Computed values

trigonal BaMg2Bi2 (space group P-3m1), potassium-on-barium substitution (KBa)
functional: DD-RSH-CAM
acceptor ionization energy (0/−1): 0.02 eV
(0/−1) level's depth below the conduction band minimum: 1.21 eV

monoclinic RhCuAl4 (space group C2/m)
functional: rVV10
remark: doubtful: it includes the strain energy of another functional's geometry
E_form: -0.39 eV per atom

trigonal TlYGeBr6 (space group P312)
functional: DFT-r2SCAN
band gap E_g neglecting spin-orbit coupling (r2SCAN): 3.45 eV

Pd5Al3 (space group Pbam)
functional: DFT-r2SCAN
palladium phonon band centre: 135 cm^-1
aluminum phonon band centre: 255 cm^-1

cubic VInF3 (space group Pm-3m), ε_biax = -2% in the (111) plane
functional: PBE0
maximum phonon frequency at Γ (simulation cell): 500.6 cm^-1
maximum local spin moment: 2.439 μB
strain energy: 3.324 meV/atom
mean in-plane stress (negative in compression): -1.806 GPa

tetragonal Ti3Ni4Bi2Sb2 (space group I-42m)
functional: DFT-r2SCAN
remark: signs depend on the cell's orientation
r41^el: 0.91 pm/V
r63^el: 0.92 pm/V

orthorhombic Al3B8 (space group Pmmm)
functional: DFT-r2SCAN
volumetric mass density: 2.79 g/cm³
cohesive energy (E_coh): 5.43 eV per atom
density of states at the Fermi level: 0.192 per eV per atom

trigonal ReMoS3Te (space group P3m1), under 1.5 GPa
functional: HSE06+D3(BJ)
wavenumber of the lowest-lying optical phonon at the Brillouin zone centre (negative if imaginary): 38.12 cm^-1